Calculations on Ag2BaGaSn (P4/nmm) with r2SCAN meta-GGA yield an unscreened Drude plasma frequency ħω_p of 4.43 eV, a smallest principal value of unscreened ħω_p of 1.62 eV, a lowest plasmon energy of 10.40 eV, a localised surface plasmon Q factor (−ε1/ε2) for 633 nm light of 0.66, a solar absorptivity of the opaque material of 36 % and a visible light transmittance of a 10 nm film of 32 %.
Calculations on Fr2HfS3 (Cmcm) with r²SCAN+rVV10 yield a per-atom electron population of the occupied Hf(5d) states of 2.7, a per-atom electron population of the occupied S(3p) states of 4.9 and an occupied S 3p band centre relative to the VBM of -1.53 eV.
Calculations on a Fe8Ga(010) slab (C2/m) with RPBE (remark: on (010), next to Fe) yield a DFT-RPBE N2 dissociation barrier relative to the adsorbed molecule of 1.13 eV, a dissociative adsorption barrier of gas-phase N2 (RPBE) of 0.66 eV, a RPBE dissociative adsorption energy of N2 (adjacent fragments) of -1.55 eV and a N2 dissociation TS energy (RPBE) of 0.66 eV.
Calculations on CeLaRb2Te4 (P2/m) with r²SCAN+rVV10 yield an electric field gradient (EFG) Vzz at lanthanum nuclei of 2.07 ×10²¹ V/m², a La quadrupolar asymmetry parameter ηQ of 0.13, an unsigned quadrupole coupling constant (QCC) of La of 10.3 MHz and a La NQR frequency ν_NQR (highest line) of 2.21 MHz.
With r2SCAN meta-GGA, we obtain for As2HLa2P3Si2 (P21) a phononic thermal conductivity κph parallel to the crystallographic a axis at 300 K from the BTE at the r2SCAN level of 4.16 W/(m K), a κ_lat,b (300 K, BTE, r2SCAN) of 6.38 W/(m K), a c-axis phonon thermal conductivity κph at T = 300 K (Boltzmann transport equation, r²SCAN meta-GGA) of 2.61 W/(m K), a phonon mean free path at 50% cumulative lattice thermal conductivity at 300 K (BTE, r2SCAN) of 42.2 nm, a directionally averaged lattice thermal conductivity κl at 300 K for a monoisotopic composition (Peierls–Boltzmann equation, r2SCAN) of 4.40 W/(m K) and a four-phonon contribution to the total scattering rate of heat-carrying phonons at 300 K (BTE, r2SCAN) of 4.2 %.
With r2SCAN meta-GGA, we obtain for antimony-121 Mössbauer spectra of La2Pd4Sb3Zn (P-4m2) an average isomer shift relative to InSb of 1.84 mm/s.
Calculations on cadmium(II) selenide (Fm-3m) with HSE06 hybrid DFT yield a highest phonon frequency at q = 0 for the cell used in the calculation of 152.6 cm⁻¹.
With r2SCAN meta-GGA, we obtain for B2GeRh5 (Immm) a spectral width of the indefinite-permittivity range of 0.00 eV and a mean interband ε″ (800–2500 nm) of 49.
Calculations on a Ga4PdSr2Zn3(001) slab (P-4m2) (outermost layer Sr, subsurface Ga) with r2SCAN meta-GGA yield a workfunction of 2.37 eV.
Calculations on LaMo2O6 (P21) with r²SCAN+U yield a me* of 43.00 m_0.
With r²SCAN+rVV10, we obtain for Br12CSc7 (R3) a pressure derivative of the band gap of -27.2 meV/GPa, a calculated slope of Eg versus the natural logarithm of volume of 0.88 eV, a calculated rate of change of the minimum vertical gap with the natural logarithm of volume of 0.49 eV, a slope of ln(magnetic moment) vs. ln(volume) of 2.53 and a hydrostatic bulk modulus of 32.5 GPa.
Calculations on Sc4NbTe4 (C2/m) (on the lattice of Sc4SbTe4) with PET-MAD-S 1.6 (machine-learned potential) yield a frequency of the lowest Γ-point optical mode (negative values denote imaginary frequencies) of 37.58 cm⁻¹.
With PET-OMAD-S (machine-learned potential), we obtain for BiPbRb (P63mc) (+1% biaxial strain in the (11-20) plane) a strain energy per atom of 0.557 meV per atom and an average in-plane normal stress (+ tensile, − compressive) of 0.223 GPa.
With r2SCAN meta-GGA, we obtain for the (10-12) surface of LiMnO4·3H2O (P63mc) (no spin) a surface energy σ of 0.25 J/m2.
Calculations on tetragonal Bi2O2Te(112) covered by TaN(10-10) (P-6m2) with r²SCAN+rVV10 yield a closest atomic contact across the interface of 2.77 angstrom and an interface dipole (ID) of 0.91 eV.
Calculations on In_Al in glassy Al18.18O63.64Zr18.18 (mean over sites) with HSE06 hybrid DFT (remark: this method missed its lab check; a learned potential made the glass; only 1 of 6 sites gave a value) yield a vertical level position in the gap measured from EV, charge change 0 to +1 of -0.25 eV and a vertical defect level below Ec, charge state 0 to +1 of 5.68 eV.
With r2SCAN meta-GGA, we obtain for Ba2Ni5Ge4 (C2/m) (remark: metallic, and in good metals electrons carry most of the heat) a Wiedemann–Franz estimate of κe at T = 300 K of 11 W/(m K), a ratio of bulk modulus to shear modulus of 2.50, a speed of longitudinal sound waves of 3.95 km s⁻¹, a vt of 2.02 km s⁻¹, a Debye-averaged speed of sound of 2.26 km s⁻¹, a θD of 252 K and an amorphous limit of the lattice thermal conductivity of 0.62 W/(m K).
With perturbation theory (r²SCAN), we obtain for zinc dihydride (P42/mnm) (temperature: 300, bands: hse06, carriers: electrons, doping: 19) a high-frequency dielectric constant ε∞ used in the AMSET calculation of 7.9.
Calculations on BaHfO6SnSr (F-43m) with r2SCAN meta-GGA yield a volume per atom of 14.0 Å^3/atom.
Calculations on beta-copper(II) niobate with r²SCAN+U yield a shear modulus of 68 GPa and a Young modulus of 175 GPa.
Calculations on AsBa2Cu2F2Sb (P4mm) with MGGAC yield a density of states N(E) averaged over approximately EF ± 0.2 eV of 0.336 states/eV per atom.
With r2SCAN meta-GGA, we obtain for ScHfSb2 (R-3m) an Im ε_inter at ħω = 3 eV of 14 and an Im ε_inter at ħω = 5 eV of 9.4.
Calculations on Sc6AgGa5 (Cmmm) with r2SCAN meta-GGA yield an electric field gradient (EFG) Vzz at silver nuclei of 0.49 ×10²¹ V/m² and an Ag quadrupolar asymmetry parameter ηQ of 0.35.
With r2SCAN meta-GGA, we obtain for a Hf2PbZr(010) slab (Cmcm) a surface energy σ of 1.32 J/m2.
Calculations on GaNi9Sb2 (P4/mmm) with r2SCAN meta-GGA yield an unscreened Drude plasma frequency ħω_p of 2.46 eV, a smallest principal value of unscreened ħω_p of 2.01 eV, a lowest plasmon energy of 17.13 eV, a localised surface plasmon Q factor (−ε1/ε2) for 633 nm light of 0.59, a solar absorptivity of the opaque material of 36 % and a visible light transmittance of a 10 nm film of 25 %.
With r2SCAN meta-GGA, we obtain for AuIn2Pd2 (Cmc21) a lightness in the CIE L*a*b* color space of 79, a CIELAB red-green coordinate a* of 5, a b* (CIELAB color) of 3 and a chroma (C*ab) of 6.
With HSE06 hybrid DFT, we obtain for a Ge2Si2Ti5W(010) slab (Cmmm) (6.5 Å film) a density of states N(E) averaged over approximately EF ± 0.2 eV of 0.473 states/eV per atom.
Calculations on In3La3Zn8 (Immm) with r2SCAN meta-GGA yield a per-atom electron population of the occupied In(5s) states of 1.3, an In 5s-band center vs. EF (occupied states) of -5.53 eV, a per-atom electron population of the occupied In(5p) states of 2.5 and an In 5p-band center vs. EF (occupied states) of -2.64 eV.
Calculations on CdCl8In2Np (P2/m) with r²SCAN+U yield a per-atom electron population of the occupied Np(5f) states of 3.8, an occupied Np 5f band centre relative to the VBM of -1.97 eV, a per-atom electron population of the occupied Cl(3p) states of 5.4 and an occupied Cl 3p band centre relative to the VBM of -2.74 eV.
Calculations on As2S2Se (R3m) (+1% biaxial strain in the (0001) plane, other dimensions held) with rev-vdW-DF2 yield a strain energy per atom of 1.899 meV per atom and an average in-plane normal stress (+ tensile, − compressive) of 1.466 GPa.
Calculations on AtCl2Li3 (Imm2) (+2.4% biaxial strain in the (001) plane, other dimensions held) with r2SCAN meta-GGA yield a frequency of the lowest Γ-point optical mode (negative values denote imaginary frequencies) of 61.19 cm⁻¹, an average high-frequency dielectric constant of 2.838 and an orientationally averaged refractive index in the long-wavelength limit of 1.685.
With HSE06 hybrid DFT, we obtain for ZnAl2Se4 (I-42m) (-1% biaxial strain in the (110) plane) a frequency of the lowest Γ-point optical mode (negative values denote imaginary frequencies) of 90.72 cm⁻¹.